Computed values

formula	space group	system	observed	theory	remark	result
Sc₃CoIn₂	P4/mmm	-	-	DFT-r2SCAN	metallic, and in good metals electrons carry most of the heat	bulk over shear modulus 1.77; longitudinal sound speed 4.92 km/s; transverse sound speed 2.79 km/s; mean sound speed 3.11 km/s; Debye temperature 340 K; minimum lattice thermal conductivity 0.79 W/(m K)
scandium orthotantalate	P2₁/c	-	-	r²SCAN shifted to the HSE06 gap	-	refractive index at long wavelengths 2.12; electronic permittivity 4.48; refractive index at 589 nm 2.17; birefringence at long wavelengths 0.126; birefringence at 589 nm 0.133; Abbe number 30
Pt2MnIn	Pmmn	-	-	DFT-r2SCAN	-	mean Bader basin volume (Pt) 20.1 Å³; mean Bader basin volume (Mn) 10.7 Å³; mean Bader basin volume (In) 14.2 Å³
LiCaInN2	P21/c	-	-	r²SCAN shifted to the HSE06 gap	-	calculated onset above band gap 0.06 eV; onset of direct absorption at 10 per μm 2.97 eV; direct absorption at 589 nm 0.70 per μm; efficiency of an ideal solar cell 0.5 μm thick by direct absorption 19.8 %
antiperovskite Sc3InN	Pm-3m	-	-	r²SCAN+SOC	-	density of states within about 0.4 eV of the Fermi level 0.461 states/eV per atom
ZnCr₃(SO₄)₆	R3	-	-	r²SCAN+U	-	plasma frequency 0.21 eV; rms Fermi velocity 0.38 ×10⁵ m/s; resistivity times mean free path 489 ×10⁻¹⁶ Ω m²; lowest plasma frequency 0.19 eV; highest plasma frequency 0.24 eV; resistivity times mean free path along best axis 436 ×10⁻¹⁶ Ω m²
Ag₂CdSiTe₂Se₂	C2	-	-	HSE06 with spin–orbit coupling	-	undoped carriers of each sign (600 K) 1.5e+14 per cm³; undoped carriers of each sign (900 K) 1.7e+16 per cm³
SrRh₂SiAs	I4mm	-	-	DFT-r2SCAN	-	electrons per atom (filled shells, As 4p) 3.8; band centre from the Fermi level (filled shells, As 4p) -4.26 eV
Ti₂CoPd₂Si₄	P3̄m1	-	-	DFT-PBEsol	-	density of states within about 0.2 eV of the Fermi level 0.597 states/eV per atom
α-thorium dicarbide	C2/c	-	-	DFT-r2SCAN	-	interband ε2 (3 eV) 2.7; interband ε2 (5 eV) 3.9
tetragonal tungstic oxide	P4/ncc	+3% uniaxial strain along [110]	-	DFT-HSE06	-	lowest optical phonon at the zone centre (negative if imaginary) -317.3 cm⁻¹
RaMnP₂O₇	P1̄	-	-	r²SCAN+U	-	elastic constant (C44) 27.5 GPa; elastic constant (C55) 23.9 GPa; elastic constant (C66) 22.4 GPa; elastic constant (C14) -2.3 GPa; elastic constant (C15) 0.6 GPa; elastic constant (C16) 8.0 GPa
YVO₂(SeO₃)₂	Aem2	-	YVO2(SeO3)2 (phase not stated): density = 4.571 g/cm³ (orthorhombic, space group Amb2 setting, X-ray diffraction)	DFT-r2SCAN	-	energy above hull 14 meV/atom; cohesive energy 5.04 eV/atom; density 4.57 g/cm³
YTaPt₆	P4/mmm	-	-	DFT-r2SCAN	-	states at the Fermi level per eV per atom of its element (Y 4d) 0.026; states at the Fermi level per eV per atom of its element (Ta 5d) 0.50; states at the Fermi level per eV per atom of its element (Pt 5d) 0.048
monoclinic LuNbO₄(010)/cubic Rb₂SnCl₆(100)	-	-	-	r²SCAN+rVV10	-	work of separation 0.26 J/m²; shortest distance across 2.90 Å; interface dipole 1.22 eV
Ca₆N₃Br₂F	P3̄m1	-	-	r²SCAN shifted to the HSE06 gap	-	refractive index at 589 nm (across c) 2.17; refractive index at 589 nm (along c) 2.20
Mg₂CdO₃	P3̄m1	In substituting for Cd (InCd), in the growth that favours it most	-	r²SCAN with HSE06 band edges	-	formation energy with Fermi level at valence band top (charge +1) -2.37 eV; formation energy with Fermi level at valence band top (charge 0) 1.25 eV
Sc2AgGa3	Pmm2	at 4 GPa	-	PET-OMat-S (machine-learned potential)	-	lowest optical phonon at the zone centre (negative if imaginary) 73.55 cm⁻¹
stannite Cu₂HgGeS₄	I4̄2m	N substituting for S (NS)	-	r²SCAN with HSE06 band edges	-	transition level above valence band (0/-1) 0.06 eV; transition level below conduction band (0/-1) 1.02 eV
orthorhombic TiSi(210)/scheelite-type ZrGeO₄(001)	-	-	-	r²SCAN+rVV10	-	shortest distance across 1.99 Å; interface dipole 0.26 eV
Y₃Ag₃HfTe₈	R3̄m	-	-	r²SCAN+rVV10	-	distance to the next valence band 0.00 eV
ordered GaP₀.₂As₀.₂Sb₀.₆	R3m	+1% uniaxial strain along [11-20]	-	N12	-	calculated band gap 0.00 eV
3R-molybdenum(IV) selenide	-	-	-	r²SCAN+rVV10 and r²SCAN	signs depend on the cell's orientation	piezoelectric stress coefficient (e15) 0.04 C/m²; piezoelectric stress coefficient (e22) -0.54 C/m²; piezoelectric stress coefficient (e31) 0.00 C/m²; piezoelectric stress coefficient (e33) 0.09 C/m²
ZnBeTe2	Pmn21	interstitial H, in the growth that favours it most	-	r²SCAN+rVV10 with HSE06 band edges	-	formation energy with Fermi level at valence band top (charge +1) 1.46 eV; formation energy with Fermi level at valence band top (charge -1) 3.12 eV